First-principles data

According to r2SCAN+rVV10, PbTaSe2 in P-6m2, no. 187 has an ωp (maximum over directions) of 5.00 eV and a plasma frequency anisotropy (ωp,max − ωp,min) of 2.50 eV.
At the r2SCAN+rVV10 level, Y2Tl3O2 in I4/mmm, no. 139 shows an ωp (maximum over directions) of 6.54 eV and a plasma frequency anisotropy (ωp,max − ωp,min) of 5.85 eV.
At the r2SCAN+rVV10 level, Pd3S in Cmcm, no. 63 shows an ωp (maximum over directions) of 3.54 eV and a plasma frequency anisotropy (ωp,max − ωp,min) of 1.52 eV.
At the r2SCAN+rVV10 level, YRuB2 in Pnma, no. 62 shows an ωp (maximum over directions) of 2.26 eV and a plasma frequency anisotropy (ωp,max − ωp,min) of 0.18 eV.
At the r2SCAN+rVV10 level, Pt6HgIn5 in P-62m shows an ωp (maximum over directions) of 6.53 eV and a plasma frequency anisotropy (ωp,max − ωp,min) of 0.82 eV.
At the r2SCAN+rVV10 level, Y2Mg2Ru in I4/mmm shows an ωp (maximum over directions) of 5.13 eV and a plasma frequency anisotropy (ωp,max − ωp,min) of 1.04 eV.
According to r2SCAN+rVV10, Sr2PtGaGe2 in P3m1, no. 156 has an ωp (maximum over directions) of 4.12 eV and a plasma frequency anisotropy (ωp,max − ωp,min) of 3.20 eV.
According to r2SCAN+rVV10, Lu3Sn2Ge3 in Cmcm, no. 63 has an ωp (maximum over directions) of 5.21 eV and a plasma frequency anisotropy (ωp,max − ωp,min) of 3.51 eV.
According to r2SCAN+rVV10, PdIn in P6/mmm, no. 191 has an ωp (maximum over directions) of 8.30 eV and a plasma frequency anisotropy (ωp,max − ωp,min) of 4.81 eV.
At the r2SCAN+rVV10 level, Li2IrPt in P-6m2, no. 187 shows an ωp (maximum over directions) of 8.45 eV and a plasma frequency anisotropy (ωp,max − ωp,min) of 7.43 eV.
According to r2SCAN+rVV10, Zr5Sn2N3 in R-3m has an ωp (maximum over directions) of 4.75 eV and a plasma frequency anisotropy (ωp,max − ωp,min) of 1.90 eV.
According to r2SCAN+rVV10, WTe2I in Pmmn has an ωp (maximum over directions) of 5.59 eV and a plasma frequency anisotropy (ωp,max − ωp,min) of 5.00 eV.
According to r2SCAN+rVV10, Zr5Sn3 in P6_3/mcm, no. 193 has an ωp (maximum over directions) of 3.10 eV and a plasma frequency anisotropy (ωp,max − ωp,min) of 0.99 eV.
At the r2SCAN+rVV10 level, CaAu in Cmcm, no. 63 shows an ωp (maximum over directions) of 6.07 eV and a plasma frequency anisotropy (ωp,max − ωp,min) of 2.02 eV.
According to r2SCAN+rVV10, Nb3Te2 in I4/mmm, no. 139 has an ωp (maximum over directions) of 4.94 eV and a plasma frequency anisotropy (ωp,max − ωp,min) of 3.42 eV.
At the r2SCAN+rVV10 level, Na3N in Pm-3m, no. 221 shows an ωp (maximum over directions) of 0.56 eV and a ratio of the second-smallest to the smallest plasma frequency of 1.0.